1. Zn₂CuSr₂Sb₃ [P6₃/mmc]: MACE-MPA-0+D3(BJ) (machine-learned potential) cell volume V 414.2 Å³, number of formula units Z 2
2. Al₄GaBP₆ [P3m1]: GFN1-xTB (tight binding) cell volume V 240.6 Å³, number of atoms in the cell 12
3. Ni: EAM (force field) cell volume V (4 atoms) 43.60 Å³
4. Z-phase CrTaN: DFT-PBEsol cell volume V (Z = 2) 65.29 Å³
5. Sn₂Mn₄CN [P3̄m1]: PET-OMat-S (machine-learned potential) cell volume V 100.5 Å³, number of formula units Z 1
6. C₂H₆Zn [P2₁/c]: vdW-DF3-opt2 cell volume V (36 atoms) 338.0 Å³, volume per atom 9.390 Å³
7. Zn₂Cd₄Se₂Te₃S [P1]: MACE-MPA-0 (machine-learned potential) cell volume V 361.2 Å³, number of atoms in the cell 12
8. ZnSr₂N₂ [I4/mmm]: vdW-DF-C09 cell volume V 183.8 Å³, number of atoms in the cell 10, volume per atom 18.38 Å³
9. MoAuKO₄ [Cmcm]: r2SCAN+rVV10 cell volume V 535.1 Å³, number of atoms in the cell 28
10. Cs3KF4 [R3m]: DFT-HSE06 cell volume V (hexagonal axes) 635.5 Å³, number of formula units Z 3, volume per atom 26.48 Å³
11. AuKTe [Pmma]: r2SCAN+rVV10 cell volume V (6 atoms) 209.0 Å³
12. Ga₁₀Pt₂Ni₃ [I4/mmm]: DFT-r2SCAN cell volume V (Z = 2) 476.1 Å³, volume per atom 15.87 Å³
13. rhombohedral Sb [R-3m]: DFT-PBE cell volume V (hexagonal axes) 190.6 Å³, number of atoms in the cell 6
14. cubic Laves phase Al₂La [Fd3̄m]: DFT-PBE cell volume V (Z = 8) 541.2 Å³, volume per atom 22.55 Å³
15. InS [P3̄m1]: DFT (LDA) cell volume V 99.77 Å³, number of formula units Z 2
16. Sc2ZrPd3 [P4/mmm]: DFT (LDA) cell volume V (Z = 1) 102.3 Å³, volume per atom 17.05 Å³
17. Li3Ni4MnO8 [C2/m]: DFT-r2SCAN cell volume V (32 atoms) 275.2 Å³, volume per atom 8.600 Å³
18. NiCuO₂ [P4/mmm]: DFT-PBE (remark: doubtful) cell volume V 37.13 Å³, number of formula units Z 1
19. Ge3Sn [Cm]: PET-OMat-S (machine-learned potential) cell volume V 646.9 Å³, number of formula units Z 6
20. Pt2SeS3 [P-3m1]: rev-vdW-DF2 cell volume V (12 atoms) 234.0 Å³
21. Bi₂Ag₄O₅ [Pnna]: r2SCAN+rVV10 cell volume V 702.2 Å³, number of formula units Z 4, volume per atom 15.96 Å³
22. Fe3Co2NiSn6 [Cmmm]: DFT-PBE cell volume V 426.2 Å³, number of formula units Z 2
23. ZnBeSiGeAs₄ [I4̄]: PET-MAD-S 1.6 (machine-learned potential) cell volume V 331.6 Å³, number of atoms in the cell 16
24. GaInO₃ [R32]: PET-OMat-S (machine-learned potential) cell volume V (hexagonal axes) 349.3 Å³, number of formula units Z 6, volume per atom 11.64 Å³